DFT results

With r²SCAN, we obtain for Pd5MnMg2 [Pbam, no. 55] a unit cell volume of 243.7 Å³ and a number of atoms in the cell of 16.

With PBEsol, we obtain for CsKCd2SbAs [P1] a unit cell volume (24 atoms) of 757.0 Å³ and a volume per atom of 31.54 Å³.

With r²SCAN, we obtain for Sn2Mg [I4_1/amd, no. 141] a unit cell volume (12 atoms) of 303.8 Å³ and a volume per atom of 25.32 Å³.

With HSEsol, we obtain for Bi7Ag8Cs16IBr48 [I4/m, no. 87] a unit cell volume of 5626 Å³, a number of atoms in the cell of 160 and a volume per atom of 35.16 Å³.